Calculated properties

HgMg3Se3Te (P3m1) by PET-OMat-S+D3(BJ) (machine-learned potential) -> lowest zone-centre optic mode frequency (negative when imaginary) 20.60 cm-1
trigonal ZnMg2O3 (P-3m1, trigonal), v_O, site 2d at 1/3 2/3 0.83, in the growth that favours it most by r2SCAN with HSE06 band edges (remark: further charges may be stable) -> energy of defect formation with the Fermi level at the gap centre 1.71 eV
Sr2YAg5Se6 (C2/m) by HSE06 hybrid DFT -> calculated electronic band gap 2.0 eV
K2SnO2 (P212121) by r2SCAN meta-GGA -> electron effective mass 1.80 m₀
Ag2FeScO4 (P-3m1) by r2SCAN with spin–orbit coupling -> MAE density 0.35 MJ/m³, magneto-crystalline anisotropy energy E_MCA 0.23 meV per magnetic atom
monoclinic InAg2PtBa8 (P2/m, monoclinic) by r2SCAN meta-GGA -> per-atom electron population of the occupied Ba(5p) states 6.0, band center ε_5p − E_F of occupied Ba states -14.63 eV, per-atom electron population of the occupied Pt(5d) states 9.5, band center ε_5d − E_F of occupied Pt states -3.15 eV, per-atom electron population of the occupied Ag(4d) states 9.9, band center ε_4d − E_F of occupied Ag states -5.13 eV
orthorhombic GaV5C2 (Immm, orthorhombic) by r2SCAN meta-GGA -> density of electronic states at ε_F 0.39 per eV per atom
olivine-type GaYCaO4 (Pnma, orthorhombic) by HSE06 hybrid DFT -> calculated smallest direct gap 5.38 eV, calculated E_gap with SO coupling 5.38 eV
orthorhombic YbF3, at 600 K by r2SCAN meta-GGA -> size of cubic forces relative to harmonic forces in per cent for classical thermal motion 23, percent of heat-carrying phonon scattering due to four-phonon processes 9, percent of lattice heat conduction due to interband phonon tunneling 25
hexagonal V2Zr3Ge3 (P63/mcm, hexagonal), Zr_i (q = 0), 32-atom cell by r2SCAN meta-GGA -> maximum host-atom displacement Δr_max 2.847 Å
rhombohedral PuAc3Cs3S8 (R-3m, rhombohedral) by r2SCAN+rVV10 -> modulus of the Pu atomic spin moment with SO coupling 3.82 μB, net spin moment μ_S from a spin-orbit calculation 3.85 μB per formula unit
cubic NbMn2Si (Fm-3m, cubic) by r2SCAN meta-GGA -> average partial charge on manganese by Bader partitioning 0.16 e, average partial charge on niobium by Bader partitioning 0.58 e, average partial charge on silicon by Bader partitioning -0.89 e